DFT results

* Pb3CdS4 [R-3m]: DFT-PBEsol (remark: without LO-TO splitting) top zone-centre optical mode 242 cm⁻¹
* MgHg2ZnTe4 [I-4]: vdW-DF-C09 (remark: without LO-TO splitting) top zone-centre optical mode 266 cm⁻¹
* K2NiH4 [I4/mmm]: DFT-PBEsol (remark: without LO-TO splitting) top zone-centre optical mode 1844 cm⁻¹
* InAl5AsSb5 [P3m1], +3% equibiaxial strain in (11-20): DFT-PBEsol (remark: without LO-TO splitting) top zone-centre optical mode 333 cm⁻¹
* Co4SiGe [Imma], on the lattice of Pd4SiGe: DFT (r2SCAN) (remark: doubtful; without LO-TO splitting) top zone-centre optical mode 399 cm⁻¹
* CsLuTe2 [P6_3/mmc]: DFT-PBEsol (remark: without LO-TO splitting) top zone-centre optical mode 154 cm⁻¹
* L12 Fe3Ga [Pm-3m], +2% biaxial strain in the (001) plane, other dimensions held: DFT-PBEsol (remark: without LO-TO splitting) top zone-centre optical mode 281 cm⁻¹
* Ga2AlBP4 [P3m1]: GFN1-xTB (tight binding) (remark: without LO-TO splitting) top zone-centre optical mode 649 cm⁻¹
* NbWCr4 [Pmma]: PET-OMat-S (machine-learned potential) (remark: without LO-TO splitting) top zone-centre optical mode 393 cm⁻¹
* HfTiCN [I4_1md]: hybrid DFT (HSE06) (remark: without LO-TO splitting) top zone-centre optical mode 693 cm⁻¹
* TlCuAsO4 [C2/c]: DFT (r2SCAN) (remark: without LO-TO splitting) top zone-centre optical mode 884 cm⁻¹
* SrAu2Se2 [I41/amd]: r2SCAN+rVV10 (remark: without LO-TO splitting) top zone-centre optical mode 244 cm⁻¹
* Sr2CdO3 [Immm]: r2SCAN+D3(BJ) (remark: without LO-TO splitting) top zone-centre optical mode 411 cm⁻¹
* two-layer pseudowollastonite (CaSiO3), uniaxial [001] strain of +2.4%: DFT (r2SCAN) (remark: without LO-TO splitting) top zone-centre optical mode 1161 cm⁻¹
* HfRuNiAl [F-43m]: DFT (r2SCAN) (remark: without LO-TO splitting) top zone-centre optical mode 285 cm⁻¹
* Be4SeO7 [F-43m]: DFT (r2SCAN) (remark: without LO-TO splitting) top zone-centre optical mode 1069 cm⁻¹